compound & symmetry & functional & result \\
\hline
TaTiCN & P4/mmm & DFT (r2SCAN) & unit cell volume (Z = 1) 41.69 Å³ \\
GaRh7 & Fm-3m & r2SCAN+SOC & conventional cell volume 438.8 Å³; number of atoms in the cell 32 \\
Cd4SSeTe2 & Pmm2 & DFT (PBEsol) & unit cell volume 239.2 Å³; number of formula units Z 1 \\
Y2GaInN4 & Cm & DFT (LDA) & conventional cell volume 203.0 Å³; number of formula units Z 2 \\
TaAlCa2O6 & Fm-3m & SCAN+rVV10 & conventional cell volume (Z = 4) 447.2 Å³ \\
Sc2GaAs & Cmcm & DFT (r2SCAN) & unit cell volume (Z = 4) 326.1 Å³ \\
AlNiFeTi & F-43m & DFT (r2SCAN) & conventional cell volume 200.0 Å³; number of formula units Z 4 \\
Sn2Ag2Te3 & P-3m1 & r2SCAN+rVV10 & conventional cell volume 202.6 Å³; number of formula units Z 1 \\
ZnCdSi2P4 & I-4 & hybrid DFT (HSE06) & conventional cell volume 322.4 Å³; number of formula units Z 2 \\
CaGeP2S6 & Pc & DFT (r2SCAN) & unit cell volume 447.6 Å³; number of atoms in the cell 20; volume per atom 22.38 Å³ \\
HgMgCs2F6 & Fm-3m & PBE0 & cell volume 673.6 Å³; number of formula units Z 4 \\
Ni4IrCu & C2/m & DFT (r2SCAN) & unit cell volume (Z = 2) 136.7 Å³ \\
Re3WS3Se5 & Pm & vdW-DF & cell volume 258.8 Å³; number of formula units Z 1; volume per atom 21.56 Å³ \\
C16H20S2 & P-1 & HSE06+D3(BJ) & unit cell volume 349.2 Å³; number of atoms in the cell 38; volume per atom 9.189 Å³ \\
GaRhMg & P-6m2 & DFT (r2SCAN) & unit cell volume 47.40 Å³; number of atoms in the cell 3; volume per atom 15.80 Å³ \\
body-centered cubic tungsten & - & DFT (PBE) & volume of the conventional unit cell 32.06 Å³; number of atoms in the cell 2 \\